DFT results

[RPBE] Cu2O (space group Pn-3m): volume of the unit cell = 83.30 Å³, number of formula units Z = 2